{"formula": "CaO8P2Rb3", "sg": "C2/m, monoclinic", "xc": "DFT (r2SCAN)", "separation of the valence-band edges of the two spin channels [eV]": 0.22}